First-principles data

YScPt₂Sb₂ [Pm]
functional: r²SCAN shifted to the HSE06 gap
refractive index (589 nm, 33° from c): 4.79
n(589 nm) at 13° from the a axis: 4.82
b-axis refractive index at 589 nm: 4.82

alpha-Ce(SO₄)₂·4H₂O
functional: r²SCAN with spin–orbit coupling
remark: The undoped crystal's own electrons and holes change the coefficient by 10 μV/K or more up to 10¹⁸ per cm³ at 900 K, and the second set's often at heavier doping and lower temperature too. Those values hang on the gap, and on giving electrons and holes the same relaxation time. r2SCAN usually makes a gap too narrow. HSE06 gives these bands a gap of 2.56 eV; The holes are so heavy that they may hop rather than move in bands, which the calculation assumes
900 K thermoelectric power (TEP) without doping: 772 uV/K

C₁₂H₂₄Ba₂Cl₂N₄NiO₁₈ [P1̄]
functional: r²SCAN+U+rVV10
in-plane effective mass of holes: 13 m0
hole DOS effective mass: 7.9 m0
NV (300 K): 5.6e+20 cm^-3
ΔE to next VB (same spin): 0.41 eV
magnitude of the VBM offset between spin channels: 0.48 eV

LiZnPdF₆ [P4₂nm]
functional: r²SCAN shifted to the HSE06 gap
theoretical excess of the optical onset over the energy gap: 0.10 eV
direct absorption onset at α = 10 μm⁻¹: 4.48 eV
direct optical absorption coefficient α at λ = 589 nm: 0.00 per μm
ideal PCE at 0.5 μm absorber thickness (direct transitions only): 8.2 %

LaMgAg₂In₂ [P3̄m1]
functional: DFT-r2SCAN
elastic constant C11: 111 GPa
elastic constant C12: 52.4 GPa
elastic constant C13: 47.9 GPa
elastic constant C33: 71.0 GPa
elastic constant C44: 25.0 GPa
elastic constant C14: 9.0 GPa

NiCu₃ [Cmmm]
functional: DFT-r2SCAN
L* (CIELAB colour): 86
CIELAB red-green coordinate a*: 0.00
b* coordinate in CIELAB colour space: 5
C* (CIELAB color): 5

KV₅Se₈ [Cm]
functional: DFT-r2SCAN
average vibrational frequency of the potassium atoms: 89 cm^-1
average vibrational frequency of the vanadium atoms: 199 cm^-1
average vibrational frequency of the selenium atoms: 150 cm^-1

ScAlSb₂ [P6₃mc]
functional: SCAN
remark: doubtful: it includes the strain energy of another functional's geometry
E_form: -0.39 eV per atom